r²SCAN+rVV10 run on HfBr (R-3m) finished: total magnetic moment per formula unit = 0.00 μB
DFT-r2SCAN run on PuRh3B2 (P6/mmm) finished: net magnetic moment = 0.00 μB per formula unit
DFT-r2SCAN run on MnBi3Na4S8 (R-3m, no. 166) finished: total spin moment = 4.0 μB/formula unit
r²SCAN+rVV10 run on PuKRb2Br6 (P21/c, no. 14) finished: net moment = 5.0 μB per formula unit